DFT results

HSE06+BSE gives FrBe2BO3F2 (R32) (+2% biaxial (0001) strain at constant perpendicular cell length) a binding energy of the first direct exciton of 0.973 eV and a n(589 nm) with excitonic effects of 1.584. HSE06+BSE gives Cs2CaS2O8 (R-3m) a binding energy of the first direct exciton of 1.124 eV and a n(589 nm) with excitonic effects of 1.715. HSE06+BSE predicts that PbBF5 (Pmn2_1) has a binding energy of the first direct exciton of 1.508 eV, an energy of the first bright exciton of 5.621 eV, a strong-absorption edge at α = 10 × 10⁴ cm⁻¹ of 5.417 eV, a reflectivity R(λ = 589 nm) of 8.034 % and an optical constant n at 589 nm of 1.791. HSE06+BSE predicts that YGaAl2N4 (Pmm2) (lattice parameters set to ScGaAl2N4 values) has a binding energy of the first direct exciton of 0.368 eV and a n(589 nm) with excitonic effects of 2.426.